First-principles data

crystal, space group, case, method, result
Mn2PaSe6, C2/m, -, r2SCAN+rVV10, "ωp 1.31 eV; Fermi-surface rms average of vF 1.83 ×10⁵ m/s; bulk resistivity × electron mean free path 58.0 ×10⁻¹⁶ Ω m²; ωp,min 0.86 eV; plasma frequency along the direction where it is highest 1.62 eV; figure of merit ρλ along the optimal transport axis 47.0 ×10⁻¹⁶ Ω m²"
Ba3Ni2Zn4, C2/m, -, r2SCAN meta-GGA, 46 component of the elastic stiffness tensor in Voigt notation -1.5 GPa
α-molybdenum disilicide, I4/mmm, -, r2SCAN meta-GGA, S11 + S12 at 0 K 2.04 1/TPa; compliance coefficient S13 (0 K) -0.35 1/TPa; compliance coefficient S33 (0 K) 2.02 1/TPa
Ti10CoSb5, I422, -, r2SCAN meta-GGA, mean Bader charge on titanium atoms 0.99 e; mean Bader charge on cobalt atoms -1.44 e; mean Bader charge on antimony atoms -1.68 e
Sr2CrNbO6, Fm-3m, spins ferromagnetic, RPA@r2SCAN, heat of formation -3.02 eV/atom
KTl2Co2F7, C2, -, HSE06 hybrid DFT, max. abs. magnetic moment per Co atom (within atomic spheres) 2.63 μ_B
ZnSnAsP, I212121, -, HSE06 with spin–orbit coupling, intrinsic Seebeck coefficient along the a axis at 600 K -627 μV K⁻¹; intrinsic Seebeck coefficient along the a axis at 900 K -381 μV K⁻¹; intrinsic Seebeck coefficient along the b axis at 600 K -621 μV K⁻¹; intrinsic Seebeck coefficient along the b axis at 900 K -375 μV K⁻¹; intrinsic Seebeck coefficient along the c axis at 600 K -632 μV K⁻¹; intrinsic Seebeck coefficient along the c axis at 900 K -378 μV K⁻¹
Ca2Hf3S8, C2/m, at 600 K, r2SCAN meta-GGA, cubic anharmonic force as a percentage of the harmonic force at classical thermal displacements 26; percentage of the inverse lifetime of heat-carrying phonons due to four-phonon collisions 12; percentage contribution of tunneling to thermal conductivity 13